Formula	Symmetry	System	Theory	Average Mössbauer isomer shift (IS) referenced to CaSnO3 or SnO2 [mm/s]
NbV3Sn2C2	P3m1	tin-119 Mössbauer spectra	DFT-r2SCAN	2.01